Calculations on the SnGeSeTe (010) surface (Cc) (t_film = 12.6 Å) with DFT-HSE06 yield a theoretical bandgap energy of 0.87 eV.